Sc$_{4}$Sb$_{2}$AsTe in P2/m; r2SCAN meta-GGA; states at the Fermi level 0.29 per eV per atom
Al$_{3}$La$_{2}$Si in Pmm2; r2SCAN meta-GGA; states at the Fermi level 0.39 per eV per atom
In$_{2}$FeTi$_{6}$ in Amm2; r2SCAN meta-GGA; states at the Fermi level 0.77 per eV per atom
Sn$_{2}$AgLa in Cmcm; r2SCAN meta-GGA; states at the Fermi level 0.33 per eV per atom
Sn$_{3}$Pd$_{4}$Sr$_{2}$As in P-4m2; r2SCAN meta-GGA; states at the Fermi level 0.44 per eV per atom
Pt$_{4}$Mg$_{3}$Y$_{2}$ in P2$_{1}$/c; r2SCAN meta-GGA; states at the Fermi level 0.37 per eV per atom
Ru$_{5}$Zr$_{2}$B$_{2}$Sb in P4/mbm; r2SCAN meta-GGA; states at the Fermi level 0.31 per eV per atom
Zn$_{3}$Pd$_{2}$Ce in P6/mmm; r2SCAN meta-GGA; states at the Fermi level 0.70 per eV per atom
La2PdAg3 in Pmm2; r2SCAN meta-GGA; states at the Fermi level 0.78 per eV per atom
Ni$_{3}$O$_{5}$B in Pbam; r²SCAN+U; states at the Fermi level 0.13 per eV per atom
CaPd2P2 in P4/nmm; r2SCAN meta-GGA; states at the Fermi level 0.40 per eV per atom
Be$_{9}$Mo$_{2}$Hf in R-3m; r2SCAN meta-GGA; states at the Fermi level 0.092 per eV per atom
Ni$_{9}$Y$_{2}$Sr in R-3m; r2SCAN meta-GGA; states at the Fermi level 0.72 per eV per atom
Rh$_{9}$RuV$_{2}$ in P4/mmm; r2SCAN meta-GGA; states at the Fermi level 0.78 per eV per atom
Mo$_{5}$Nb in C2/m; r2SCAN meta-GGA; states at the Fermi level 0.50 per eV per atom
Pa$_{3}$CeK$_{3}$Se$_{8}$ in R-3m; r²SCAN+rVV10; states at the Fermi level 0.47 per eV per atom
Fe$_{6}$CrV in Pm-3; r2SCAN meta-GGA; states at the Fermi level 0.57 per eV per atom
Ni$_{6}$CoV in Amm2; r2SCAN meta-GGA; states at the Fermi level 0.88 per eV per atom
MoTi$_{4}$C$_{4}$N in R-3m; r2SCAN meta-GGA; states at the Fermi level 0.34 per eV per atom
Nb$_{2}$ScSi$_{2}$ in P4/mbm; r2SCAN meta-GGA; states at the Fermi level 0.42 per eV per atom
Sc4PtIn3 in P4/mmm; r2SCAN meta-GGA; states at the Fermi level 0.65 per eV per atom
Mg4Zn5 in I4/mmm; r2SCAN meta-GGA; states at the Fermi level 0.29 per eV per atom
LaSb2P in Pm; r²SCAN+rVV10; states at the Fermi level 0.012 per eV per atom
BiGa$_{2}$In$_{8}$ in C2/m; r2SCAN meta-GGA; states at the Fermi level 0.45 per eV per atom
MnZr$_{3}$ in P4/mmm; r2SCAN meta-GGA; states at the Fermi level 0.99 per eV per atom
La (lanthanum) in P6/mmm; r2SCAN meta-GGA; states at the Fermi level 1.40 per eV per atom
fluorite-type scandium dihydride in Fm-3m; r2SCAN meta-GGA; states at the Fermi level 0.22 per eV per atom
Al$_{4}$La$_{3}$Si$_{6}$ in P-3m1; r2SCAN meta-GGA; states at the Fermi level 0.34 per eV per atom
FeTa$_{3}$Zr$_{2}$ in R-3m; r2SCAN meta-GGA; states at the Fermi level 0.74 per eV per atom
Al$_{2}$Mg$_{15}$Ba$_{2}$ in R-3m; r2SCAN meta-GGA; states at the Fermi level 0.32 per eV per atom
Rh$_{3}$La$_{6}$C in P2$_{1}$/c; r2SCAN meta-GGA; states at the Fermi level 0.68 per eV per atom
Zn$_{2}$Ir$_{3}$MgY$_{3}$ in Amm2; r2SCAN meta-GGA; states at the Fermi level 0.45 per eV per atom